formula; space group; method; remark; result
TiTaSi4; Amm2; GGA-PBE; -; "volume of the unit cell (12 atoms) 176.2 Å³; volume per atom 14.68 Å³"
Cs2CuSb; P3121; HSEsol; -; volume of the conventional unit cell (12 atoms) 479.2 Å³
WSnHfSe6; P3m1; rev-vdW-DF2; -; "unit-cell volume 214.1 Å³; number of formula units Z 1; volume per atom 23.78 Å³"
MnAu2; I4/mmm; GGA-PBEsol; -; volume of the unit cell (Z = 2) 95.96 Å³
MnTi3N4; I4/mmm; r²SCAN; -; "unit cell volume (16 atoms) 151.8 Å³; volume per atom 9.490 Å³"
Sn4Sb3Se; Cmmm; r2SCAN+rVV10; -; "volume of the conventional unit cell 445.9 Å³; number of formula units Z 2; volume per atom 27.87 Å³"
Ru2VSi; Fm-3m; vdW-DF2; -; cell volume V (Z = 4) 222.4 Å³
KCrI3; Pnma; r²SCAN; -; "volume of the unit cell 726.4 Å³; number of atoms in the cell 20; volume per atom 36.32 Å³"
ZrSe; P4/nmm; GFN1-xTB (tight binding); doubtful: it relaxed to a cell whose proportions differ from the given one's by over 8%; unit cell volume (4 atoms) 89.34 Å³
SrSi6; Cmcm; r²SCAN; -; volume of the unit cell (28 atoms) 539.8 Å³
Sr2VO3; P-3m1; HSE; not the ground state; "unit cell volume 85.39 Å³; number of atoms in the cell 6"
orthorhombic PtSi; Pnma; RPBE; -; "conventional cell volume 125.0 Å³; number of formula units Z 4"